Simulation summary

r²SCAN predicts that TiRh₈ (space group I4/mmm, No. 139) has a calculated bandgap of 0.00 eV.